DFT results

| Crystal | System | Functional | Donor level (+/0) above E_v [eV] | Donor level (+/0) below E_c [eV] |
|---|---|---|---|---|
| cuprite-type argentous oxide | copper in an interstitial position (Cu_i) | HSE | 0.99 | 0.15 |